the Si1−xGex (x = 0.875)–Si0.25Ge0.71875Sn0.03125 heterointerface (substrate: Ge(001)) was studied in HSE06+SOC, where its electron barrier from the first layer into the second equals -0.046 eV, its hole barrier from the first layer into the second equals 0.044 eV, its computed first layer's gap equals 0.811 eV and its computed second layer's gap equals 0.809 eV.